SG4 predicts that TaW5 (P-3m1, trigonal) has a volume of the unit cell (6 atoms) of 96.10 Å³.
r²SCAN+U gives TiGeMoO6 (Cmmm, orthorhombic) a volume of the unit cell (Z = 4) of 375.5 Å³ and a volume per atom of 10.43 Å³.
PBEsol gives LiCu2TaS4 (P-42m, tetragonal) a cell volume of 177.8 Å³, a number of formula units Z of 1 and a volume per atom of 22.22 Å³.
PBEsol gives aluminum tantalate (I4_1md, tetragonal) a unit cell volume (Z = 4) of 247.6 Å³.